Formula	Symmetry	System	measured	Functional	Remark	Result
Tl2AlCr2Te6	C2/m	-	-	r2SCAN+rVV10	-	Tl 6s PDOS at EF (states/eV/Tl atom) 0.14; Tl 6p PDOS at EF (states/eV/Tl atom) 0.044; Al 3p PDOS at EF (states/eV/Al atom) 0.088; Cr 3d PDOS at EF (states/eV/Cr atom) 0.14; Te 5s PDOS at EF (states/eV/Te atom) 0.005; Te 5p PDOS at EF (states/eV/Te atom) 0.45
PbO2	C2/m	-	PbO2 (plattnerite, P42/mnm): formation enthalpy -277.4 kJ/mol (298.15 K)	r2SCAN	-	heat of formation -0.9 eV per atom
FeNi3	I4/mmm	-	-	r2SCAN	-	bare intraband plasma frequency ħω_p 6.38 eV; energy of the lowest plasmon mode 11.56 eV; plasmonic quality factor −ε1/ε2 at 633 nm 0.21; total solar absorptance of an opaque surface 32 %; visible light transmittance of a 10 nm film 14 %; spectral width of the hyperbolic regime 0.00 eV
Ruddlesden-Popper Sr2TiO4	I4/mmm	-	a = 3.884, c = 12.6 Å (K2MgF4 type)	MS2	-	a 3.885 Å; unit-cell edge length c 12.583 Å
Zr4SiC3	P6_3/mmc	-	-	r2SCAN, from the optical spectrum	-	free-carrier plasma frequency ωp 4.22 eV
Sr3BiP	P2_1/c	-	-	r2SCAN shifted to the HSE06 gap + SOC	-	n(0) 3.07; ε∞ 9.40; n(589 nm) 3.29; birefringence Δn at long wavelengths 0.073; birefringence value (Δn) at λ = 589 nm 0.492; direct absorption onset at α = 1 μm⁻¹ 1.06 eV
BaInSn	P-6m2	-	-	r2SCAN	-	absorptive part of the interband relative permittivity at 0.5 eV 0.55; absorptive part of the interband relative permittivity at 0.75 eV 14; absorptive part of the interband relative permittivity at 1 eV 17; absorptive part of the interband relative permittivity at 1.25 eV 12; absorptive part of the interband relative permittivity at 1.5 eV 13; absorptive part of the interband relative permittivity at 2 eV 19
Na12Ce7O19(O2)	P1	-	-	r2SCAN	-	shear modulus G 28 GPa; Young's modulus E 73 GPa
SnVO(PO4)	P-1	-	-	r2SCAN+U	-	electron DOS mass mde 11 m_e; NC (300 K) 9e+20 cm^-3; energy distance to the next-lowest conduction band with the same spin orientation 1.16 eV; mh 2.3 m_e; hole density-of-states effective mass 7.3 m_e; VB effective density of states at 300 K 5e+20 cm^-3
BaMg2AgAu4	R-3m	-	-	r2SCAN	-	barium 5p occupation number per atom 6.0; band center ε_5p − EF of occupied Ba states -13.72 eV; silver 4d occupation number per atom 9.9; band center ε_4d − EF of occupied Ag states -4.88 eV; gold 5d occupation number per atom 9.8; band center ε_5d − EF of occupied Au states -4.60 eV
a-B10Co18Fe64Ta8	-	-	-	r2SCAN	a learned potential made the glass	density d 8.86 g/cm³
Sr2VO3(PO4)	Cm	-	-	r2SCAN	-	Fröhlich α (holes) 8.85; mean longitudinal optical phonon energy 53 meV
KNaNb2S6	Cm	-	-	GAM	-	V/N 25 Å^3/atom
Mo4Zn5	I4/mmm	-	-	r2SCAN	-	reflectance (λ = 450 nm) 53 %; reflectance (λ = 550 nm) 52 %; reflectance (λ = 633 nm) 53 %; reflectance (λ = 650 nm) 54 %
BaAg2SnSe4	I222	valence-band holes	-	HSE06 + SOC	-	(PF/τ)_max (300 K) 2.7 ×10¹⁰ W/(m K² s); (PF/τ)_max (600 K) 7.3 ×10¹⁰ W/(m K² s); (PF/τ)_max (900 K) 13 ×10¹⁰ W/(m K² s)
CaSnO3	Pnma	bismuth substitutional on calcium, 1 out of 8	-	MACE-MPA-0 (machine-learned potential)	-	energy of substitution 4.5 eV
BaCrS3	P63/mmc	-	-	r2SCAN	-	EFG tensor eigenvalue Vzz for Ba 7.69 ×10²¹ V/m²; (Vxx − Vyy)/Vzz at the Ba site 0.28; magnitude of e²qQ/h at the Ba site 43.9 MHz; highest-frequency Ba NQR line 22.2 MHz; EFG tensor eigenvalue Vzz for Cr 2.46 ×10²¹ V/m²; (Vxx − Vyy)/Vzz at the Cr site 0.75
Fe4Ni3	R3m	-	-	PBEsol	-	lowest optical phonon frequency at Γ (imaginary shown as negative) 17.01 1/cm
FeIr6Cu	P4/mmm	on the lattice of FePt6Cu	-	HSE06	-	calculated bandgap 0.0 eV
Rb2KPuF6	C2/m	-	-	r2SCAN+U	-	E above hull 37 meV/atom; ρ_calc 4.50 g/cm³
cubic SrZrO3(110)/Li2O(111) heterojunction	-	-	-	r2SCAN+rVV10 with HSE06 band edges	-	ΔEv (SrZrO3 relative to Li2O) -0.69 eV; ΔEc (SrZrO3 relative to Li2O) -2.50 eV
ScIn(BO3)2	R-3	free carriers (electrons)	-	r2SCAN + SOC	-	600 K Seebeck coefficient when doped to 1e+18 carriers per cubic centimeter -656 μV K⁻¹; 600 K Seebeck coefficient when doped to 1e+19 carriers per cubic centimeter -460 μV K⁻¹; 600 K Seebeck coefficient when doped to 1e+20 carriers per cubic centimeter -282 μV K⁻¹; 600 K Seebeck coefficient when doped to 1e+21 carriers per cubic centimeter -160 μV K⁻¹
Zr2TiAg	P4/mmm	-	-	r2SCAN	-	EFG tensor eigenvalue Vzz for Zr -0.81 ×10²¹ V/m²; (Vxx − Vyy)/Vzz at the Zr site 0.00; magnitude of e²qQ/h at the Zr site 3.45 MHz; highest-frequency Zr NQR line 1.03 MHz; EFG tensor eigenvalue Vzz for Ti 0.35 ×10²¹ V/m²; (Vxx − Vyy)/Vzz at the Ti site 0.00
Ca3Ta2O8	Cmce	-	-	r2SCAN	-	EFG tensor eigenvalue Vzz for Ta -2.92 ×10²¹ V/m²; (Vxx − Vyy)/Vzz at the Ta site 0.81; magnitude of e²qQ/h at the Ta site 224 MHz; highest-frequency Ta NQR line 44.5 MHz